{"compound": "amorphous Zn43Sn40Hf17 oxide", "method": "r2SCAN+rVV10", "remark": "a learned potential made the glass; this method failed its lab check; its conductivities tend to be low", "vibrational thermal conductivity at 100 K in the Allen–Feldman model [W m-1 K-1]": 0.441, "vibrational thermal conductivity at 150 K in the Allen–Feldman model [W m-1 K-1]": 0.586, "vibrational thermal conductivity at 200 K in the Allen–Feldman model [W m-1 K-1]": 0.688, "vibrational thermal conductivity at 250 K in the Allen–Feldman model [W m-1 K-1]": 0.760, "vibrational thermal conductivity at 400 K in the Allen–Feldman model [W m-1 K-1]": 0.871, "vibrational thermal conductivity at 500 K in the Allen–Feldman model [W m-1 K-1]": 0.905}
{"compound": "AgFrCl₂", "space_group": "Cmcm", "method": "r2SCAN+rVV10", "energy separation between the two highest valence bands [eV]": 0.00}